Q: What does r²SCAN give for Ho(CO3)(OH) in P212121?
A: The electron density of states mass is 11 m_e, the effective density of conduction states at 300 K is 9e+20 per cm³, the distance to the next conduction band is 0.00 eV, the hole mass is 3.1 m_e, the hole density of states mass is 4.2 m_e and the effective density of valence states at 300 K is 2.2e+20 per cm³.

Q: What does HSE give for C2H9N5O7 in P-1?
A: The theoretical band gap is 2.95 eV.